Computed values

LDA predicts that AlPt2Ti (space group #99) has a unit-cell volume (4 atoms) of 60.54 Å³.
SevenNet-0 (machine-learned potential) gives SbScAl2O6 (space group #146) a unit-cell volume (hexagonal axes) of 317.4 Å³, a number of formula units Z of 3 and a volume per atom of 10.58 Å³.
LDA gives Pd2HfCd (space group #225) a unit-cell volume (Z = 4) of 263.1 Å³.
GGA-PBE gives TiHfB2 (space group #26) a unit-cell volume of 94.82 Å³ and a number of atoms in the cell of 8.
PET-OMat-S (machine-learned potential) gives Cu3PS4 (space group #121) a unit-cell volume (16 atoms) of 279.7 Å³ and a volume per atom of 17.48 Å³.
GGA-PBEsol gives ZnAgPt6 (space group #123) a unit-cell volume of 119.3 Å³, a number of formula units Z of 1 and a volume per atom of 14.91 Å³.
PET-MAD-S 1.6 (machine-learned potential) gives GaAuNa2F6 (space group #12) a unit-cell volume (20 atoms) of 283.6 Å³ and a volume per atom of 14.18 Å³.
rVV10 gives Sn3S3Se2Te (space group #156) a unit-cell volume of 236.0 Å³, a number of atoms in the cell of 9 and a volume per atom of 26.22 Å³.